rhombohedral FrCmS$_2$ [R$\bar{3}$m] by r²SCAN+rVV10 => ab-plane hole mass 1.0 m0, effective hole mass along the crystallographic c axis 9.7 m0
rhombohedral Ca$_3$Pt$_8$Hg(0001) slab [R3m] by r²SCAN+rVV10 => surface energy σ 1.54 J/m^2
V$_{0.25}$Mo$_{0.75}$ [Im$\bar{3}$m], configurationally random alloy by r2SCAN meta-GGA => heat of formation -0.09 eV/atom
orthorhombic BaSrRhH$_5$ [Imm2], +2.4% uniaxial strain along [100], other dimensions held by DD-PBE0 => calculated smallest valence-to-conduction band gap at the same k-point 1.181 eV
monoclinic AgAlTeSe [Cc] by r²SCAN+rVV10 shifted to the HSE06 gap => calculated absorption threshold measured from the band-gap energy 0.23 eV, optical absorption edge at 10 μm⁻¹ (direct transitions only) 3.28 eV, direct optical absorption coefficient α at λ = 589 nm 0.00 per μm, ideal solar conversion efficiency of a 0.5 micron thick PV cell without phonon-assisted absorption 15.1 %
wurtzite zinc oxide [P6$_3$mc] by r²SCAN+rVV10 => bulk modulus B$_0$ 154 GPa; vs experiment: bulk modulus = 139 GPa (wurtzite)
orthorhombic CrRu$_6$Ga$_4$Al [Immm], double counting: fixed, kelvin: 600 by PBEsol+DMFT at 600 K with a fixed double counting, paramagnetic => E$_g$ (DMFT, paramagnetic) 0.0 eV, m*/m$_{band}$ (DMFT) 2.10, DMFT Sommerfeld coefficient per mole of formula units 99.0 mJ/(mol K²), long-time μ$_{loc}$ (DMFT) 2.10 μ_B, instantaneous local moment from dynamical mean-field theory 2.73 μ_B
cubic ZrTaC [F$\bar{4}$3m] by r2SCAN meta-GGA => mean atomic volume 15.4 A^3/atom
orthorhombic cadmium tin arsenide (CdSnAs$_2$) [Pmm2] by TPSSh => calculated band gap 0.22 eV; vs experiment: CdSnAs2 (chalcopyrite, I-42d): band gap = 0.26 eV (0 K)
monoclinic KAgTa$_2$Si$_4$O$_{14}$ [P2$_1$] by r2SCAN meta-GGA => shear modulus G 53 GPa, elastic modulus (E) 133 GPa
orthorhombic Hf$_2$ZrAs [Cmcm] by r2SCAN meta-GGA => absorption cross section per unit volume of a small sphere in water from 400 to 700 nm 14 μm²/μm³, absorption cross section per unit volume of a small sphere in water from 700 to 1350 nm 4.4 μm²/μm³
2H-YCuO2 [P63/mmc], interstitial Cu by r²SCAN with HSE06 band edges (remark: further charges may be stable) => number of unpaired electrons in the +1 charge state 0.00, number of unpaired electrons in the 0 charge state 1